VWCP (R3m) by LAK => theoretical energy band gap 0.00 eV
MoScC<sub>2</sub> (#59), wavelength: 633, thickness: 10 by r²SCAN, for the best-conducting or the mean polarisation (remark: above a zero of ε1 at 0.86 eV that is too damped to count) => lowest plasmon excitation energy (polarization-averaged or polarized along the best-conducting direction) 16.60 eV